Crystal; Symmetry; Theory; Result
Ta2GeSi3; Cm; PBEsol; "unit cell volume 177.2 Å³; number of formula units Z 2; volume per atom 14.76 Å³"
Ga2S2Te; I41md; LDA; unit cell volume (20 atoms) 487.3 Å³
IrSn2; Fm-3m; r²SCAN+SOC; cell volume (12 atoms) 258.3 Å³
VWPd2; Cmmm; HISS+SOC; "volume of the conventional unit cell 115.0 Å³; number of atoms in the cell 8; volume per atom 14.37 Å³"
Cd5Ag; P-6m2; PBEsol; "unit cell volume 118.3 Å³; number of formula units Z 1; volume per atom 19.72 Å³"
AgZn5Ga4; R-3m; SevenNet-l3i5 (machine-learned potential); "conventional cell volume (hexagonal axes, Z = 3) 511.1 Å³; volume per atom 17.04 Å³"
TiFe7; Pmmm; r2SCAN; "unit cell volume 96.88 Å³; number of atoms in the cell 8"
Pt5Ni4Cu; P4/mmm; r2SCAN; "cell volume 131.9 Å³; number of formula units Z 1"